Simulation summary

BiMg3Sb (P3m1)
functional: r2SCAN
unit cell volume: 135.1 Å³
number of atoms in the cell: 5
volume per atom: 27.02 Å³

Nb8Ga (Fmmm)
functional: PBEsol
cell volume (36 atoms): 621.3 Å³

Zr3TiC2Sn2 (P3m1)
functional: PET-MAD-S 1.6 (machine-learned potential)
unit-cell volume: 138.8 Å³
number of atoms in the cell: 8
volume per atom: 17.34 Å³

Al4Mo (I4/m)
functional: optB88-vdW
volume of the conventional unit cell (10 atoms): 154.4 Å³